Simulation summary

PBEsol run on Zr4N2SbS (P-6m2) finished: enthalpy of formation = -1.55 eV per atom
BLYP run on KAgSnF6 (P312) finished: enthalpy of formation = -2.39 eV per atom
PBEsol run on Sc2TiAs3 (I4/mmm) finished: enthalpy of formation = -1.22 eV per atom
r²SCAN run on KNaPaF6 (P-3) finished: enthalpy of formation = -3.72 eV per atom
PET-MAD-S 1.6 (machine-learned potential) run on Ba4Mg2Sb3As (Cm) finished: enthalpy of formation = -1.21 eV per atom
PBEsol run on uranium nitride (Fm-3m) finished: enthalpy of formation = -1.34 eV per atom; vs measured: formation enthalpy -290 kJ/mol (298.15 K)
r²SCAN run on Sc2Zr2Co2In5 (Pbam) finished: enthalpy of formation = -0.37 eV per atom
MACE-MPA-0 (machine-learned potential) run on RuCo2Ni2Si10 (R3m) finished: enthalpy of formation = -0.40 eV per atom